Simulation summary

| compound | space group | functional | unit-cell volume [Å³] | number of atoms in the cell |
|---|---|---|---|---|
| cubic ordered K0.5Li0.5 | Pm-3m, cubic | SCAN | 91.77 | 2 |